At the r2SCAN level, Ag3Pd3IrO8 in C2/m shows a magnetic moment of 0.0 μB/atom.
At the r2SCAN level, VNiPd in Pmmm shows a magnetic moment of 0.0 μB/atom.
At the PBEsol level, NbMn₂S₆ in C2/m, No. 12 shows a magnetic moment of 0.6 μB/atom.
According to r2SCAN, Y₃Fe₂CoNi₆ in R3̄m, No. 166 has a magnetic moment of 0.6 μB/atom.
At the r2SCAN level, InTa₂N₂ in Cmc2₁, No. 36 shows a magnetic moment of 0.0 μB/atom.
According to r2SCAN, Ag2NiCr2S6 in C2/m has a magnetic moment of 0.0 μB/atom.
At the r2SCAN+U level, Na₂FeAtO₆ in P2₁/c, No. 14 shows a magnetic moment of 0.0 μB/atom.
According to r2SCAN+U, CaMnO2 in Fd-3m has a magnetic moment of 0.0 μB/atom.
At the r2SCAN level, HfNi₄Ag in F4̄3m, No. 216 shows a magnetic moment of 0.0 μB/atom.
According to r2SCANh, BiCu₈Ga₇O₁₆ in C2/m, No. 12 has a magnetic moment of 0.0 μB/atom.
According to PBEsol, FeIn in P6/mmm (spins parallel) has a magnetic moment of 1.0 μB/atom.
According to PBEsol, Y2AuSn in Amm2 has a magnetic moment of 0.0 μB/atom.
At the rev-vdW-DF2 level, the (100) facet of CoPt₃Ni₂ in C2/m, No. 12 (6.5-Å-thick slab) shows a magnetic moment of 0.8 μB/atom.
At the r2SCAN level, LiLu₂FeO₆ in R3̄, No. 148 (spiral order, spins rotating in 120° steps) shows a magnetic moment of 0.0 μB/atom.
At the r2SCAN level, Ir₂Co₃Ni₃ in Pmm2, No. 25 (1/1 superlattice) shows a magnetic moment of 1.2 μB/atom.
According to HSE06, FeCo₃Pd in P1̄, No. 2 (ordered P1̄ structure with 62% unlike-atom pairs) has a magnetic moment of 1.9 μB/atom.